[r2SCAN+rVV10] SrPt2Bi2 (P21/m, monoclinic): formation energy = -0.62 eV per atom
[r2SCAN meta-GGA] Ba3InSi (C2/m, monoclinic): formation energy = -0.40 eV per atom
[r2SCAN meta-GGA] TaNiGa (F-43m, cubic): largest shear thickness coupling k2 = 0.2 %, largest clamped film e31f = 0.24 C/m², largest harvesting figure = 0.22 GPa
[r2SCAN meta-GGA] Ca3La2Pd2 (C2/m, monoclinic): formation energy = -0.45 eV per atom
[r2SCAN + SOC] ordered Ba1.5Sr1.5SbN (P63/mmc, hexagonal) (remark: The undoped crystal's own electrons and holes change the coefficient by 10 μV/K or more up to 10¹⁸ per cm³ at 900 K, and the second set's often at heavier doping and lower temperature too. Those values hang on the gap, and on giving electrons and holes the same relaxation time. r2SCAN usually makes a gap too narrow. HSE06 gives these bands a gap of 1.25 eV): undoped Seebeck coefficient (600 K) = 87 μV/K
[r2SCAN with HSE06 band edges] hafnium oxide (HfO2) (Pca21, orthorhombic), Ru on the Hf site: unpaired electrons (charge +3) = 1, unpaired electrons (charge +2) = 2, unpaired electrons (charge +1) = 3, unpaired electrons (charge 0) = 2, unpaired electrons (charge -1) = 1
[r2SCAN+rVV10, with independent particles] Y4BiTe7 (P-4m2): film's extinction coefficient k at 365 nm = 1.99, film's refractive index n at 365 nm = 3.24
[r2SCAN+rVV10] YPTeSe3 (P-1, triclinic): energy above hull = 74 meV/atom, cohesive energy = 3.97 eV/atom, density = 4.86 g/cm³, formation energy with spin-orbit coupling = -0.886 eV/atom
[TM] LaYV2O8 (I-4m2, tetragonal), under 9 GPa pressure: calculated band gap = 3.03 eV
[HSE06 hybrid DFT] Cu6HfTaTe7I (R3m): calculated least direct gap = 2.07 eV
[r2SCAN meta-GGA] Ni8GaB2 (C2/m): elastic constant (C11) = 339 GPa, elastic constant (C12) = 148 GPa, elastic constant (C13) = 178 GPa, elastic constant (C22) = 386 GPa, elastic constant (C23) = 150 GPa, elastic constant (C33) = 325 GPa
[r2SCAN meta-GGA] La5CoAg2 (Pbam): field gradient Vzz (Co) = -8.75 ×10²¹ V/m², field gradient's asymmetry (Co) = 0.62, quadrupole coupling size (Co) = 88.9 MHz, highest NQR line (Co) = 18.3 MHz, field gradient Vzz (Ag) = 8.92 ×10²¹ V/m², field gradient's asymmetry (Ag) = 0.91
[r2SCAN+rVV10] In5Cl4F3 (C2/m): electron mass (along b) = 0.45 m_e, electron mass (at 3° from a) = 0.55 m_e, electron mass (at 3° from the normal to the ab plane) = 0.64 m_e
[r2SCAN meta-GGA] Ca2MnPd4Ge3 (P-4m2, tetragonal): mean Bader charge (Ca) = 1.44 e, mean Bader charge (Mn) = 0.72 e, mean Bader charge (Pd) = -0.82 e, mean Bader charge (Ge) = -0.10 e
[HSE06 hybrid DFT] SrPTe3 (P21/c, monoclinic), P vacancy: transition level above valence band (+1/-1) = 1.15 eV, transition level below conduction band (+1/-1) = 0.70 eV
[r2SCAN meta-GGA] V3Mn8In (P3m1, trigonal): volume = 14.5 Å³ per atom
[PBEsol+DMFT] YCo2P2 (I4/mmm, tetragonal), (100) plane strained biaxially by -1.6%: largest lasting moment of a d shell in the paramagnet = 0.345 μB, largest instantaneous moment of a d shell = 1.375 μB, mass enhancement of the quasiparticles = 1.645
[r2SCAN+rVV10] Sr3Al2P4 (Pnnm, orthorhombic): mean on site force constant (Sr) = 86 N/m, mean on site force constant (Al) = 142 N/m, mean on site force constant (P) = 127 N/m
[r2SCAN meta-GGA] ZrMoC2 (P63/mmc, hexagonal): formation energy = -0.59 eV per atom
[DFT (PBEsol)] SrAgAsO4 (Cmcm): formation energy = -1.66 eV per atom
[HSE06+D3(BJ)] PtSeTe (P-3m1), -1.5% uniaxial strain along [1-100]: calculated band gap = 0.00 eV
[r2SCAN+rVV10] BaCa2Te3 (P-3m1), at 600 K: median free path (heat carriers) = 12 nm, median speed (heat carriers) = 1.8 km/s, median lifetime (heat carriers) = 6.5 ps
[HSE06+D3(BJ)] In3Ga3S3Te2Se (P31m, trigonal): mean electron effective mass = 0.16 electron masses
[r2SCAN meta-GGA] FeGaPb (F-43m) (remark: not the ground state): lowest optical phonon at the zone centre (negative if imaginary) = 117.3 cm⁻¹